DFT results

Crystal; Symmetry; Method; Result
MgZnTe2; Pmn21; DFT (PBE); "conventional cell volume 254.5 Å³; number of formula units Z 2"
tetragonal LaNiBN; P4/nmm; DFT (r2SCAN); "volume of the conventional unit cell 103.8 Å³; number of atoms in the cell 8; volume per atom 12.98 Å³"
CoReCl6; P312; r2SCAN+U+rVV10; "unit-cell volume 186.1 Å³; number of atoms in the cell 8"
rhombohedral Cs3Sc2Br9; R-3m; r2SCAN+rVV10; volume of the unit cell (hexagonal axes, 42 atoms) 1396 Å³